* barium copper sulfide BaCu₂S₃ (Immm): r²SCAN width of the energy range where the principal components of Re ε differ in sign 0.69 eV, average imaginary part of the interband relative permittivity (800–2500 nm) 8.3
* Ta-Nb-Pt compound Ta₃NbPt₄ (Fmm2): DFT-LDA (remark: doubtful: it includes the strain energy of another functional's geometry) heat of formation -0.65 eV atom⁻¹
* Hf-Cu-Au compound Hf₄CuAu (P4/mmm): r²SCAN density of states at the Fermi level 0.48 per eV per atom
* AuCd3 (Pm-3m), (211) surface: r²SCAN vacuum work function 4.11 eV